DFT results

BiSc$_4$PTe$_2$ [P2/m]
functional: r2SCAN
electrons per atom (filled shells, P 3p): 4.1
band centre from the Fermi level (filled shells, P 3p): -3.55 eV
electrons per atom (filled shells, Te 5s): 1.7
band centre from the Fermi level (filled shells, Te 5s): -12.29 eV
electrons per atom (filled shells, Te 5p): 4.7
band centre from the Fermi level (filled shells, Te 5p): -3.94 eV

ZrAsSe [P4/nmm]
functional: r2SCAN
states at the Fermi level per eV per atom of its element (Zr 4d): 0.73
states at the Fermi level per eV per atom of its element (As 4s): 0.037
states at the Fermi level per eV per atom of its element (As 4p): 0.14
states at the Fermi level per eV per atom of its element (Se 4p): 0.094

TiCaN$_2$ (101) surface [Pmmn]
functional: r2SCAN
surface energy: 1.28 J/m2

C$_{11}$H$_{16}$N$_2$O$_6$Zn [P1]
functional: r2SCAN+rVV10
energy above hull: 128 meV/atom
cohesive energy: 4.68 eV/atom
density: 1.81 g/cm³

Ga$_2$BN$_2$Sb [P3m1]
functional: rev-vdW-DF2
volume: 14.2 Å³/atom

Pu$_4$KCl$_{12}$ [Im-3]
functional: r2SCAN+U
band centre from the Fermi level (filled shells, Cl 3p): -4.78 eV

NaTl3Zn2F8 [P-3m1]
functional: r2SCAN
formation energy: -2.31 eV/atom

NdBa$_2$SbO$_6$ [Fm-3m]
functional: HSE06
remark: 4f levels left out
theoretical band gap: 5.71 eV

HfTb$_2$Tl$_2$S$_6$ [C2/m]
functional: r2SCAN+rVV10
remark: 4f levels left out
energy above hull: 20 meV/atom
density: 6.21 g/cm³
formation energy with spin-orbit coupling: -1.711 eV/atom

PbFr$_2$F$_4$ [I4/mmm]
functional: HSE06
theoretical least direct gap: 4.55 eV
theoretical band gap with spin-orbit coupling: 3.78 eV
theoretical least direct gap with spin-orbit coupling: 3.78 eV

R-3m KLaO2(0001) on P-3m1 MgBr2(0001)
functional: r2SCAN+rVV10 with HSE06 band edges
valence offset (film less substrate): 4.75 eV
conduction offset (film less substrate): 4.42 eV

Ga$_7$Hg$_{16}$Ag$_8$GdS$_{32}$ [P-42m]
functional: r2SCAN
density: 6.19 g/cm³
energy above competing phases: 36 meV/atom
cohesive energy: 2.78 eV/atom